Computed values

monoclinic Rb6V11O28 in Cm was studied in r²SCAN+U, where its unit cell volume equals 1409 Å³ and its number of atoms in the cell equals 90.

Within PET-OMat-S (machine-learned potential), tetragonal ScGa2AlN4 in P-42m is found to have a unit cell volume (8 atoms) of 97.63 Å³.

Within r²SCAN+rVV10, hexagonal PbTe (lead telluride) in P6_3/mmc is found to have a unit cell volume (4 atoms) of 169.4 Å³ and a volume per atom of 42.36 Å³.

trigonal FeMoPSb in P3m1 was studied in MACE-MPA-0 (machine-learned potential), where its unit cell volume (4 atoms) equals 62.53 Å³.

Cu2CoSiSe4 in I-42m was studied in DFT (PBEsol), where its unit cell volume (16 atoms) equals 319.3 Å³.

orthorhombic copper monosulfide in Cmcm was studied in PET-OMAD-S (machine-learned potential), where its unit cell volume (24 atoms) equals 387.8 Å³ and its volume per atom equals 16.16 Å³.

Within r2SCAN meta-GGA, MnPd7 in P-6m2 is found to have a unit cell volume (Z = 1) of 120.0 Å³.

NiGe35Si4 in I-4 was studied in r2SCAN meta-GGA, where its unit cell volume (Z = 2) equals 1781 Å³ and its volume per atom equals 22.26 Å³.

tetragonal RbKMgH4 in I4mm was studied in PET-OMAD-S (machine-learned potential), where its unit cell volume (Z = 2) equals 226.1 Å³.

Within r²SCAN+U+rVV10, monoclinic Cu2Si2O5 in C2 is found to have a unit cell volume (Z = 4) of 501.8 Å³.

Within SevenNet-l3i5+D3(BJ) (machine-learned potential), alpha-LiErO2 is found to have a unit cell volume of 195.2 Å³ and a number of formula units Z of 4.

BiGaO3 in R3c was studied in r2SCAN meta-GGA, where its unit cell volume (hexagonal axes, Z = 6) equals 363.9 Å³.